Calculations on ScAs [F-43m] with HSE06 yield a total magnetic moment per atom of 0.00 μB per atom. With r2SCAN+rVV10, we obtain for In2Zn2S5 [No. 186] a total magnetic moment per atom of 0.00 μB per atom. Calculations on AlRhLi2 [No. 216] with r2SCAN yield a total magnetic moment per atom of 0.00 μB per atom. Calculations on CdMgS2 [No. 156] with HSE06 yield a total magnetic moment per atom of 0.00 μB per atom. Calculations on Au3KS2 [No. 164] with r2SCAN+rVV10 yield a total magnetic moment per atom of 0.00 μB per atom. Calculations on Al2Ru2LaB [No. 123] with r2SCAN yield a total magnetic moment per atom of 0.00 μB per atom. Calculations on antimony dioxide (SbO2) [No. 136] with r2SCAN yield a total magnetic moment per atom of 0.00 μB per atom. With r2SCAN+rVV10, we obtain for rubidium magnesium trichloride (RbMgCl3) [No. 194] a total magnetic moment per atom of 0.00 μB per atom. With HSE06, we obtain for hexagonal caesium tetrafluoroaluminate a total magnetic moment per atom of 0.00 μB per atom. Calculations on In3LiBr6 [No. 14] with r2SCAN+rVV10 yield a total magnetic moment per atom of 0.00 μB per atom. With r2SCAN+rVV10, we obtain for Fr4HgSb2 [R-3m] a total magnetic moment per atom of 0.00 μB per atom. Calculations on LuNiSn4 [Cmcm] with r2SCAN yield a total magnetic moment per atom of 0.00 μB per atom. Calculations on Al2InN3 [No. 186] with r2SCAN+rVV10 yield a total magnetic moment per atom of 0.00 μB per atom. Calculations on Al4NiCo3 [No. 229] with PBEsol yield a total magnetic moment per atom of 0.09 μB per atom. With HSE06, we obtain for NbBaO2N [No. 26] a total magnetic moment per atom of 0.00 μB per atom. Calculations on LiSiB [No. 216] with r2SCAN yield a total magnetic moment per atom of 0.00 μB per atom.